Calculated properties

[r2SCAN meta-GGA] L11 PdAg: theoretical density = 11.09 g/cm^3, energy relative to competing phases = -15 meV per atom, N(EF) = 0.48 per eV per atom
[r2SCAN meta-GGA] NbO2F (space group #156): theoretical density = 3.65 g/cm^3, E_coh per atom = 6.29 eV/atom [experiment: NbO2F (Pm-3m): density 4 g/cm³]
[r2SCAN meta-GGA] Hf(AsO4)Cl (space group #129): theoretical density = 5.00 g/cm^3, energy relative to competing phases = 28 meV per atom, E_coh per atom = 5.38 eV/atom
[r2SCAN+U] RbTlCrF4 (space group #119): theoretical density = 5.08 g/cm^3
[r2SCAN meta-GGA] Zr2Tl (space group #140): theoretical density = 9.19 g/cm^3, energy relative to competing phases = 104 meV per atom, E_coh per atom = 4.56 eV/atom, N(EF) = 0.94 per eV per atom
[r2SCAN+rVV10] BaMgZr2Se6 (space group #162): theoretical density = 4.56 g/cm^3, energy relative to competing phases = 57 meV per atom, E_coh per atom = 4.91 eV/atom
[r2SCAN meta-GGA] KCo4InAs4 (space group #123): theoretical density = 6.10 g/cm^3, energy relative to competing phases = 105 meV per atom, E_coh per atom = 3.57 eV/atom, N(EF) = 0.36 per eV per atom
[r2SCAN meta-GGA] Gd3Sc2Sn3 (space group #193): theoretical density = 7.05 g/cm^3, energy relative to competing phases = 13 meV per atom, E_coh per atom = 4.53 eV/atom, N(EF) = 0.39 per eV per atom
[r2SCAN meta-GGA] Cs2TlLuF6 (space group #225): theoretical density = 5.72 g/cm^3, energy relative to competing phases = 9 meV per atom, E_coh per atom = 4.61 eV/atom
[DFT (PBE)] Si (space group #15): theoretical density = 2.61 g/cm^3, energy relative to competing phases = 224 meV per atom, E_coh per atom = 4.33 eV/atom, N(EF) = 0.22 per eV per atom [experiment: Si (Fd-3m): cohesive energy 450 kJ/mol (heat of vaporisation); Si (cubic, Fd-3m): density 2.33 g/cm³ (298 K)]
[r2SCAN meta-GGA] L12 Co3Al: theoretical density = 7.34 g/cm^3, energy relative to competing phases = 107 meV per atom, E_coh per atom = 4.60 eV/atom, N(EF) = 0.56 per eV per atom
[r2SCAN+rVV10] PaPo2 (space group P4/nmm), no spin: theoretical density = 11.19 g/cm^3, E_coh per atom = 4.31 eV/atom, N(EF) = 2.906 per eV per atom
[r2SCAN+rVV10] orthorhombic Bi2Se3: theoretical density = 7.65 g/cm^3, energy relative to competing phases = 11 meV per atom, E_coh per atom = 3.07 eV/atom [experiment: Bi2Se3 (R-3m): cohesive energy 2.62 eV per atom (heats of formation); Bi2Se3 (paraguanajuatite, R-3m): density 7.704 g/cm³ (X-ray density from synthetic cell, X-ray cell)]
[r2SCAN meta-GGA] BaPdO2 (space group #123): theoretical density = 7.20 g/cm^3, E_coh per atom = 4.71 eV/atom, N(EF) = 0.38 per eV per atom
[r2SCAN meta-GGA] Na3Co2AlO6 (space group #12): theoretical density = 4.61 g/cm^3, energy relative to competing phases = 9 meV per atom, E_coh per atom = 4.76 eV/atom
[r2SCAN+rVV10] Sr2AuO2Br (space group R-3m): theoretical density = 5.88 g/cm^3, energy relative to competing phases = 16 meV per atom, E_coh per atom = 4.71 eV/atom
[r2SCAN+rVV10] NbMoI8 (space group #37): theoretical density = 5.35 g/cm^3, energy relative to competing phases = 47 meV per atom, E_coh per atom = 2.86 eV/atom
[r2SCAN+U] BaPbCo2O6 (space group #149): theoretical density = 6.29 g/cm^3
[r2SCAN meta-GGA] Y2Zr3IrPt2 (space group #63): theoretical density = 10.18 g/cm^3, energy relative to competing phases = 65 meV per atom, E_coh per atom = 6.40 eV/atom, N(EF) = 0.95 per eV per atom
[DFT (PBEsol)] YMn2Ge2 (space group #139): theoretical density = 7.09 g/cm^3, N(EF) = 0.50 per eV per atom [experiment: density 6.63 g/cm³ (ThCr2Si2 type, powder, 293 K, from lattice constants, neutron diffraction)]
[r2SCAN+U] Cu2FeVO4 (space group P21/m): theoretical density = 5.44 g/cm^3, energy relative to competing phases = 26 meV per atom
[r2SCAN+rVV10] AlO(OH)·H2O (space group #7): theoretical density = 2.59 g/cm^3, energy relative to competing phases = 61 meV per atom, E_coh per atom = 4.62 eV/atom [experiment: Al(OH)3 (P21/c): cohesive energy 716.42 kcal/mol (enthalpy of atomisation at 298.15 K); Al(OH)3 (gibbsite, P21/c): density 2.4 g/cm³ (average for mineral)]
[r2SCAN+rVV10] pavonite (AgBi3S5): theoretical density = 6.76 g/cm^3, energy relative to competing phases = -2 meV per atom, E_coh per atom = 3.31 eV/atom [experiment: density 6.8 g/cm³ (pavonite, synthetic)]
[r2SCAN+rVV10] Li3Rh2 (space group Pnma): theoretical density = 4.56 g/cm^3, E_coh per atom = 3.30 eV/atom, N(EF) = 0.62 per eV per atom